DFT results

We ran r2SCAN on Pt2Cu3 [R-3m] and found that its unit cell volume (hexagonal axes, Z = 3) is 198.9 Å³.

When BeHgCd2Te4 [#8] is calculated with PBEsol, the volume of the unit cell is 494.1 Å³ and the number of formula units Z is 2.

We ran rVV10 on C2H8ClNOSi [#2] and found that its unit cell volume is 292.9 Å³ and its number of atoms in the cell is 28.

We ran PET-OMat-S (machine-learned potential) on PtZn8 [I4/mmm] and found that its conventional cell volume (Z = 2) is 265.5 Å³.